DFT results

Calculations on Ti2N2O (space group Cmc21) with DFT (PBEsol) yield a cell volume of 324.8 Å³, a number of atoms in the cell of 20 and a volume per atom of 16.24 Å³. With r2SCAN meta-GGA, we obtain for rock-salt YN a cell volume (Z = 4) of 117.4 Å³ and a volume per atom of 14.67 Å³. With HSE12s, we obtain for Ti2GaC (space group R3m) a cell volume (hexagonal axes, Z = 3) of 161.5 Å³. Calculations on Au3In2Ag (space group C2/m) with DFT (PBEsol) yield a cell volume of 227.6 Å³ and a number of atoms in the cell of 12. Calculations on rock-salt EuSe with r2SCAN+D4 yield a cell volume of 226.8 Å³, a number of formula units Z of 4 and a volume per atom of 28.35 Å³. With SevenNet-0 (machine-learned potential), we obtain for Nb2CN (space group R-3m) a cell volume (hexagonal axes, 12 atoms) of 135.8 Å³. With r2SCAN meta-GGA, we obtain for V14Cd3C7 (space group P-3m1) a cell volume (Z = 1) of 287.0 Å³ and a volume per atom of 11.96 Å³. Calculations on MgSiP2 (space group P3m1) with MACE-MPA-0 (machine-learned potential) yield a cell volume of 85.50 Å³, a number of atoms in the cell of 4 and a volume per atom of 21.37 Å³. With DFT (PBEsol), we obtain for Zn6S3SeTe2 (space group P3m1) a cell volume of 270.8 Å³ and a number of formula units Z of 1. With r2SCAN meta-GGA, we obtain for LaZn2Al5 (space group Immm) a cell volume (Z = 2) of 298.4 Å³ and a volume per atom of 18.65 Å³. With r2SCAN meta-GGA, we obtain for WMo2AlN4 (space group P3m1) a cell volume of 91.27 Å³, a number of formula units Z of 1 and a volume per atom of 11.41 Å³. With r2SCAN+SOC, we obtain for NaSrRhF6 (space group P312) a cell volume (9 atoms) of 135.7 Å³. With DFT-LDA, we obtain for ordered Hf0.75Ti0.25 (space group P4/mmm) a cell volume (4 atoms) of 77.78 Å³ and a volume per atom of 19.44 Å³. Calculations on CdCo3V4O12 (space group Im-3) with PET-OMat-S (machine-learned potential) yield a cell volume of 410.7 Å³, a number of atoms in the cell of 40 and a volume per atom of 10.27 Å³. Calculations on Fe2BeSi (space group P4/mmm) with r2SCAN meta-GGA yield a cell volume (Z = 1) of 39.52 Å³. Calculations on ordered TiCoGe0.5Si0.5 (space group P-6) with PET-OMat-S (machine-learned potential) yield a cell volume (18 atoms) of 240.6 Å³. With LAK, we obtain for NaCdPbSb (space group F-43m) a cell volume (16 atoms) of 493.4 Å³. Calculations on β-pyrochlore CsOs2O6 with r2SCAN+D3(BJ)+SOC yield a cell volume of 1041 Å³, a number of formula units Z of 8 and a volume per atom of 14.46 Å³. With r2SCAN meta-GGA, we obtain for UCo (space group Pmma) a cell volume of 63.56 Å³, a number of formula units Z of 2 and a volume per atom of 15.89 Å³. Calculations on Ir2NbVO8 (space group Pmmm) with r2SCAN meta-GGA (remark: doubtful: the cell isn't fully relaxed) yield a cell volume (Z = 1) of 130.1 Å³. With DFT-LDA, we obtain for SnMgS2 (space group P4/mmm) a cell volume of 83.18 Å³ and a number of formula units Z of 1. With r2SCAN meta-GGA, we obtain for Sr2Cu2O5 (space group Pbam) a cell volume of 220.9 Å³ and a number of atoms in the cell of 18. Calculations on MgAlGaO4 (space group Cmc21) with SOGGA11 yield a cell volume (Z = 4) of 254.9 Å³ and a volume per atom of 9.104 Å³. Calculations on LaTaAs2 (space group R-3m) with HSE06 hybrid DFT yield a cell volume (hexagonal axes) of 267.1 Å³, a number of atoms in the cell of 12 and a volume per atom of 22.25 Å³.